First-principles data

Calculations on rhombohedral WCu5 (R32) with PBEsol+SOC yield a net magnetic moment of 0.31 μB/formula unit.
Calculations on rhombohedral KCuHg(CN)3 (R-3m) with r2SCAN+rVV10 yield a total magnetic moment of 0.00 μB/formula unit.
Calculations on tetragonal HfAl3Si (I-4m2) with r2SCAN yield a net magnetic moment of 0.00 μB/formula unit.
With r2SCAN, we obtain for monoclinic Pd5Cd (C2/m) (remark: the magnetic order is undecided) a total spin moment of 0.64 μB/formula unit.
Calculations on tetragonal Sc2MnFe5B2 (P4/mbm) with r2SCAN yield a net magnetic moment of 11.93 μB/formula unit.
Calculations on ScMn2Fe4Ga6 (Immm) with r2SCAN yield a total magnetic moment of 13.01 μB per formula unit.
With optB86b-vdW, we obtain for tetragonal BaSbSe2F (P4/nmm) a total magnetization of 0.00 μB per formula unit.
Calculations on orthorhombic Y2MnSe2S2 (Imma) with r2SCAN (remark: another spin order may be lower) yield a total magnetic moment per formula unit of 5.00 μB.